Computed values

When AuO [P21/c] (gap: G0W0, wavelength: 193, period: 100, width: 30, height: 150) is calculated with r2SCAN with the gap of G0W0 from r2SCAN, with independent particles, the film's refractive index n at 193 nm is 2.12 and the film's extinction coefficient k at 193 nm is 1.31.